| formula | space group | case | method | remark | result |
|---|---|---|---|---|---|
| Fe<sub>6</sub>HfGe<sub>6</sub> | No. 191 | -0.8% equibiaxial strain in (10-10) | SCAN | - | magnetic moment 1.01 μB/atom |
| GaLaSr<sub>2</sub>S<sub>5</sub> | No. 14 | - | r²SCAN | - | volume per atom 24.6 Å³ per atom |
| AgHS | Aem2 | - | rVV10 | - | lowest q = 0 optical phonon frequency ν<sub>opt</sub> (minus sign if imaginary) 47.56 cm⁻¹ |
| Ni3Sn4 | C2/m | dilute Ru solute | r²SCAN | it replaces Ni; with a chemical potential of -0.42 eV for the replaced atom | dissolution energy from the elemental solute -0.09 eV |
| P<sub>3</sub>N<sub>3</sub>Br<sub>3</sub>F<sub>3</sub> | No. 36 | - | r2SCAN+rVV10 | - | elastic modulus c<sub>11</sub> 22.2 GPa; elastic modulus c<sub>12</sub> 12.1 GPa; elastic modulus c<sub>13</sub> 5.4 GPa; elastic modulus c<sub>22</sub> 17.1 GPa; elastic modulus c<sub>23</sub> 3.4 GPa; elastic modulus c<sub>33</sub> 21.6 GPa |
| CdTe2 | Pa-3 | - | r2SCAN+rVV10 | - | formation energy from the elements -0.31 eV atom⁻¹ |
| Zr2Nb4C3P3 | C2/c | - | r²SCAN | - | average Bader volume of Zr 11.9 Å³; average Bader volume of Nb 12.5 Å³; average Bader volume of C 12.8 Å³; average Bader volume of P 19.7 Å³ |
| Mn2Pd3Sn | C2/m | - | r²SCAN | - | rigidity modulus 44 GPa; elastic modulus 119 GPa |
| Zr<sub>2</sub>N<sub>2</sub>Se | No. 194 | - | DFT-LDA | - | calculated maximum bandgap in the neighbourhood of the Fermi energy 0.289 eV; calculated E<sub>LUMO</sub> − E<sub>HOMO</sub> 0.289 eV |
| VO<sub>5</sub>P | No. 129 | - | r2SCAN+rVV10 | - | m<sub>h</sub> (∥ ab) 1.4 m0; c-axis hole mass m<sub>h</sub>,c 5.0 m0 |
| Ni<sub>2</sub>Y<sub>3</sub> | No. 12 | - | r²SCAN | - | magnetic moment 0.07 μB/atom |
| Yb2CuGe6 | C2/m | - | r²SCAN | - | Bader partial charge averaged over Yb sites 1.42 e; Bader partial charge averaged over Cu sites -0.24 e; Bader partial charge averaged over Ge sites -0.43 e |
| Pd<sub>4</sub>Sr<sub>3</sub>Si<sub>2</sub> | No. 12 | - | r²SCAN | - | imaginary dielectric function ε<sub>2</sub> (interband only) at 0.5 eV 52; imaginary dielectric function ε<sub>2</sub> (interband only) at 0.75 eV 33; imaginary dielectric function ε<sub>2</sub> (interband only) at 1 eV 21; imaginary dielectric function ε<sub>2</sub> (interband only) at 1.25 eV 16; imaginary dielectric function ε<sub>2</sub> (interband only) at 1.5 eV 15; imaginary dielectric function ε<sub>2</sub> (interband only) at 2 eV 10 |
| CaKBr<sub>3</sub> | No. 62 | for T = 300 K | r2SCAN+rVV10 | - | frequency at which the normalised accumulated lattice thermal conductivity reaches 50% 38 cm⁻¹; frequency at which the normalised accumulated lattice thermal conductivity reaches 90% 136 cm⁻¹ |
| InPd<sub>7</sub>As<sub>2</sub>Te<sub>2</sub> | No. 139 | - | r²SCAN | - | nearest-neighbour bond length d(Pd–As) 2.43 Å; nearest-neighbour bond length d(Pd–Te) 2.70 Å; nearest-neighbour bond length d(Pd–In) 2.80 Å |
| a-HfO<sub>2</sub>-ZrO<sub>2</sub>-Al<sub>2</sub>O<sub>3</sub> (molar ratio 73.7:21.1:5.3) | - | - | r2SCAN+rVV10 | a learned potential made the glass | volumetric mass density 8.247 g/cm³; Young's modulus E 155.435 GPa; average coordination number of the cations 6.288; mean bond length 2.091 Å; formation energy E<sub>f</sub> -3.680 eV atom⁻¹ |
| Hf<sub>4</sub>N<sub>3</sub> | No. 12 | -3% equibiaxial strain in (001) | SG4 | - | density of electronic states g(E) within roughly 0.2 eV on either side of the Fermi level 0.307 states/eV per atom; E(ε) − E(0) 34.62 meV atom⁻¹; mean biaxial stress (tension positive) -14.90 GPa |
| HgAg<sub>2</sub>GeSe<sub>2</sub>S<sub>2</sub> | No. 42 | - | r2SCAN+rVV10 | - | average Bader volume of Ag 22.5 Å³; average Bader volume of Hg 25.9 Å³; average Bader volume of Ge 14.7 Å³; average Bader volume of Se 29.2 Å³; average Bader volume of S 25.6 Å³ |
| NbRuB | P-62m | - | r²SCAN | - | g(E<sub>F</sub>) 0.55 per eV per atom |
| WTaSi | No. 62 | - | r²SCAN | metallic, and in good metals electrons carry most of the heat | Pugh's ratio B/G 2.25; longitudinal elastic wave velocity (v<sub>l</sub>) 5.34 km s⁻¹; sound velocity v<sub>T</sub> (shear mode) 2.82 km s⁻¹; Debye sound velocity v<sub>D</sub> 3.16 km s⁻¹; Debye temperature θ<sub>D</sub> 378 K; lower limit of lattice thermal conductivity 0.99 W/m-K |
| RhTiLiSi | No. 216 | temperature: 300 | Boltzmann equation in PET-MAD, on a structure that the potential relaxed and DFT didn't | - | Tr(κ<sub>L</sub>)/3 at 300 K (BTE, ML interatomic potential) 11.06 W/m-K; lattice thermal conductivity (LTC) along the highest-LTC direction, MLFF-based BTE, 300 K 11.06 W/m-K; Boltzmann-transport lattice thermal conductivity κ<sub>l</sub> along the poorest-conducting direction at 300 K from a machine-learned force field 11.06 W/m-K; ratio of maximum to minimum directional lattice thermal conductivity at 300 K from the Boltzmann transport equation with a machine learning interatomic potential 1.00; average isotopically pure lattice thermal conductivity at 300 K (BTE, machine-learning potential) 11.17 W/m-K; average phonon linewidth as a percentage of frequency at 300 K from a BTE calculation with a machine learning potential (MLP) 1.00 % |
| MgCd7Te8 | F-43m | (210) surface, ending in half a plane of Te over 4 Cd, from the bulk band edges | r2SCAN+rVV10 | - | surface ionization energy 5.96 eV |
| Pt<sub>3</sub>Rh<sub>2</sub>Sc<sub>4</sub> | No. 12 | - | r²SCAN | - | Sc 3d partial density of states at the Fermi level per eV per Sc atom 0.39; Rh 4d partial density of states at the Fermi level per eV per Rh atom 0.28; Pt 5d partial density of states at the Fermi level per eV per Pt atom 0.16 |
| Mo<sub>3</sub>Ta<sub>2</sub>Ti (110) surface | No. 123 | 4.5 Å thick film | GGA-PBEsol | - | density of electronic states g(E) within roughly 0.2 eV on either side of the Fermi level 1.454 states/eV per atom |
| BaCu2Ga | P63/mmc | - | r²SCAN | - | formation energy from the elements -0.25 eV atom⁻¹ |
| MgCs<sub>2</sub>H<sub>4</sub> | No. 139 | electrons | HSE06 + SOC | - | S at carrier concentration 1e+18 cm⁻³ and T = 300 K -506 uV/K; S at carrier concentration 1e+19 cm⁻³ and T = 300 K -310 uV/K; S at carrier concentration 1e+20 cm⁻³ and T = 300 K -134 uV/K; S at carrier concentration 1e+21 cm⁻³ and T = 300 K -51 uV/K |
| MoWS<sub>4</sub> | No. 38 | - | r2SCAN+rVV10 | - | formation energy relative to the convex hull 3 meV atom⁻¹; cohesion energy 5.40 eV atom⁻¹; ρ<sub>calc</sub> 6.14 g/cm³; DFT+SOC formation energy -0.938 eV atom⁻¹ |
| AcCaAsH<sub>2</sub> | No. 63 | - | r²SCAN | - | electron DOS effective mass 0.57 m0; effective density of states in the conduction band at 300 K 1.1e+19 cm⁻³; CB1–CB2 separation 0.55 eV; effective hole mass 0.29 m0; valence-band density-of-states effective mass 0.41 m0; effective density of states in the valence band at 300 K 6.6e+18 cm⁻³ |
| NpCu<sub>2</sub>Cs<sub>3</sub>Cl<sub>9</sub> | No. 164 | - | r2SCAN+U+rVV10 | - | formation energy from the elements -1.87 eV atom⁻¹ |
| Mg<sub>3</sub>TeSe<sub>2</sub> | No. 194 | wavelength: 355, thickness: 2000, diameter: 80, bias: 5, gap: HSE06, bands: semilocal | AMSET (on r2SCAN's bands) | - | electron mobility in the photodiode 48.4 cm2/V·s; μ<sub>p</sub> in the photodiode 49.0 cm2/V·s |
| MgSr<sub>2</sub>Si<sub>2</sub>O<sub>7</sub> | No. 14 | - | r2SCAN shifted to the HSE06 gap | - | n(0) 1.64; clamped-ion dielectric permittivity ε(∞) 2.69; index of refraction n for 589 nm light 1.65; birefringence in the long-wavelength limit 0.015; optical birefringence at 589 nm 0.015; Abbe number V<sub>d</sub> 68 |
| Ga<sub>4</sub>AuBa<sub>2</sub>Ge<sub>3</sub> | No. 115 | - | r²SCAN | - | plasma frequency 3.71 eV; root-mean-square Fermi velocity 5.55 ×10⁵ m/s; product of electrical resistivity ρ and carrier mean free path λ 23.6 ×10⁻¹⁶ Ω m²; plasma frequency along the direction where it is lowest 1.45 eV; maximum plasma frequency 4.43 eV; electrical resistivity times electron mean free path (ρ·λ) for transport along the best axis 17.3 ×10⁻¹⁶ Ω m² |